HSE06 hybrid DFT run on KTi2F7 in Cmmm, neutral Ti interstitial, 30 atoms/cell (remark: doubtful: the run may have ended in a false, metastable or unconverged electronic or spin state) finished: mean density of states in a window of roughly ±0.4 eV centred on EF = 0.109 states/eV per atom, spin polarization near the Fermi level = 99.98 %, M_tot per cell = 8 Bohr magnetons, maximum site-projected spin moment = 1.217 Bohr magnetons
r2SCAN+SOC run on Pd3AgCu2 in P-3m1 finished: mean density of states in a window of roughly ±0.4 eV centred on EF = 0.485 states/eV per atom
HSE06 hybrid DFT run on Co2AlSi2 in P-3m1, Li at the Al position, with 25% lithium finished: mean density of states in a window of roughly ±0.4 eV centred on EF = 0.318 states/eV per atom
HSE06 hybrid DFT run on ScCu5 in P6/mmm finished: mean density of states in a window of roughly ±0.4 eV centred on EF = 0.406 states/eV per atom
BEEF-vdW run on Co2Sn3 in C2/m finished: mean density of states in a window of roughly ±0.4 eV centred on EF = 0.662 states/eV per atom
GGA-PBEsol run on RuFeIr6 in P4/mmm finished: mean density of states in a window of roughly ±0.4 eV centred on EF = 1.007 states/eV per atom, maximum site-projected spin moment = 2.219 Bohr magnetons
HSE06 hybrid DFT run on TiMnGaC in P63mc finished: mean density of states in a window of roughly ±0.4 eV centred on EF = 0.394 states/eV per atom, spin polarization near the Fermi level = 38.31 %
WC run on Fe2PbO4 in Fd-3m (remark: not the ground state) finished: mean density of states in a window of roughly ±0.4 eV centred on EF = 0.749 states/eV per atom, spin polarization near the Fermi level = -23.56 %, maximum site-projected spin moment = 3.797 Bohr magnetons
optPBE-vdW run on Cu8Pt3 in C2/m finished: mean density of states in a window of roughly ±0.4 eV centred on EF = 0.356 states/eV per atom
HSE06 hybrid DFT run on Ta3Mo2WB6 in C2 finished: mean density of states in a window of roughly ±0.4 eV centred on EF = 0.285 states/eV per atom, maximum phonon frequency at Γ (simulation cell) = 693.5 1/cm, mixing energy relative to TaMoB2 and TaWB2 in the Amm2 structure = -1.348 meV per atom
HSE06 hybrid DFT run on Y8SbTe4Se3 in R-3m, P at the Te position (site 1 of 2), on 1 of 8 sublattice sites finished: mean density of states in a window of roughly ±0.4 eV centred on EF = 0.361 states/eV per atom
GGA-PBEsol run on Zr5Sn4 in P63/mcm finished: mean density of states in a window of roughly ±0.4 eV centred on EF = 0.566 states/eV per atom